Computed values

crystal & symmetry & method & result \\
\hline
α-magnesium pyrovanadate & - & r2SCAN meta-GGA & energy offset between the first and second valence bands 0.00 eV \\
C30H24CdN4O8 & P-1 & r2SCAN+rVV10 & electric field gradient V$_{zz}$ at Cd -7.73 ×10²¹ V/m²; EFG asymmetry parameter η at the Cd site 0.73 \\